Calculated properties

PBEsol+D3 gives Mg4SeSTe2 [I-4] a cell volume V of 453.4 Å³ and a number of formula units Z of 2. r2SCAN+rVV10 predicts that monoclinic Re$_8$OsSiAs$_{20}$ [C2/m, no. 12] has a cell volume V (120 atoms) of 2010 Å³ and a volume per atom of 16.75 Å³. CHGNet 0.3.0+D3(BJ) (machine-learned potential) gives monoclinic SbAlCl$_6$ [C2/m, no. 12] a cell volume (32 atoms) of 885.8 Å³. PET-OMAD-S (machine-learned potential) gives chalcopyrite ZnGeAs$_2$ a cell volume V (16 atoms) of 358.9 Å³. r2SCAN+D3(BJ)-ATM predicts that cubic ordered ZrAuAl$_{0.75}$Ga$_{0.25}$ [P$\bar{4}$3m, no. 215] has a unit cell volume (12 atoms) of 246.2 Å³ and a volume per atom of 20.52 Å³. MS1 predicts that Cd2MgS2Te [P3m1] has a unit cell volume of 167.0 Å³ and a number of atoms in the cell of 6. r2SCAN predicts that BaCr2O4 [Pmmn] has a volume of the unit cell of 375.2 Å³ and a number of atoms in the cell of 28. SCAN gives tetragonal Ba$_3$SiTe$_5$ [P4/ncc, no. 130] a unit-cell volume (36 atoms) of 1362 Å³.